DFT results

MS-PBEl predicts that CrFePd6 [P4/mmm] (remark: other calculations of this phase find no net moment) has a total spin moment of 7.71 μB per formula unit. r2SCAN predicts that SrO2 [Immm] has a total spin moment of 0.00 μB per formula unit.